Within r2SCAN+U, Mg<sub>2</sub>FeTa<sub>2</sub>O<sub>8</sub> in C2/c, monoclinic is found to have an elastic constant (C46) of -0.9 GPa. Mn<sub>3</sub>Fe<sub>9</sub>NiPt<sub>2</sub> in Cm, monoclinic was studied in r2SCAN meta-GGA, where its calculated band gap equals 0.00 eV. HfSe in I4<sub>1</sub>md, tetragonal (in the unit cell of HfS) was studied in DFT (PBEsol), where its lowest optical phonon at the zone centre (negative if imaginary) equals 129.2 cm⁻¹. Y2PdPt3Si4 in P-4m2 was studied in r2SCAN meta-GGA, where its states at Fermi level with spin-orbit coupling equals 0.43 per eV per atom. Within r2SCAN meta-GGA, Ag<sub>3</sub>In<sub>2</sub>Ga in Cmcm, orthorhombic is found to have a mean Bader basin volume (Ag) of 20.4 Å³, a mean Bader basin volume (In) of 21.5 Å³ and a mean Bader basin volume (Ga) of 18.3 Å³. Within r2SCAN with HSE06 band edges, an In-on-W antisite in CuInW<sub>2</sub>O<sub>8</sub> in C2/c, monoclinic (remark: further charges may be stable) is found to have a unpaired electrons (charge -2) of 1 and a unpaired electrons (charge -3) of 0.00. Within r2SCAN meta-GGA, KLi2SbS4 in I-42m is found to have an electron density of states mass of 0.75 m_e, an effective density of conduction states at 300 K of 1.6e+19 per cm³, a distance to the next conduction band of 1.67 eV, a hole mass of 2.6 m_e, a hole density of states mass of 3.7 m_e and an effective density of valence states at 300 K of 1.8e+20 per cm³. ordered Sr<sub>0.5</sub>Ca<sub>0.5</sub>SnAs in P4mm, tetragonal was studied in r2SCAN+rVV10, where its volume equals 28.3 Å³ per atom.